Simulation summary

GGA-PBEsol predicts that Sr2AuAg (P4/mmm) has a cell volume (4 atoms) of 109.3 Å³. HSE06 hybrid DFT gives Sr2ThLi2Te5 (C2/m) a cell volume of 648.9 Å³ and a number of formula units Z of 2. PET-OMAD-S (machine-learned potential) gives Rh$_{5}$Sn (Cmmm, No. 65) a cell volume (12 atoms) of 172.4 Å³ and a volume per atom of 14.36 Å³. r2SCAN meta-GGA gives Ca$_{2}$La$_{3}$V$_{3}$O$_{13}$ (P6$_{3}$/m, No. 176) a cell volume (Z = 2) of 607.3 Å³. r2SCAN meta-GGA gives Hf2ZrNbN4 (Cmmm) a cell volume (Z = 2) of 183.8 Å³. r2SCAN meta-GGA gives Bi$_{3}$Ir$_{8}$Sb$_{5}$Se$_{6}$S$_{2}$ (P1, No. 1) a cell volume of 494.2 Å³ and a number of atoms in the cell of 24. r2SCAN meta-GGA predicts that GaAl$_{3}$Sb$_{4}$ (Pmm2, No. 25) has a cell volume of 226.3 Å³ and a number of formula units Z of 1. r2SCAN meta-GGA gives Au$_{3}$Cu$_{7}$ (C2/m, No. 12) a cell volume of 267.3 Å³ and a number of atoms in the cell of 20. PET-MAD-S 1.6 (machine-learned potential) gives LuTiNbAl (Pmm2, No. 25) a cell volume (Z = 1) of 77.72 Å³. r2SCAN meta-GGA predicts that ZrGeTe (P4/nmm) has a cell volume of 131.6 Å³, a number of atoms in the cell of 6 and a volume per atom of 21.93 Å³. GGA-PBEsol gives K2NaP (Cmcm) a cell volume (Z = 4) of 476.9 Å³. r2SCAN meta-GGA predicts that Li2Ca2Br5Cl (P1) has a cell volume of 273.2 Å³, a number of formula units Z of 1 and a volume per atom of 27.32 Å³.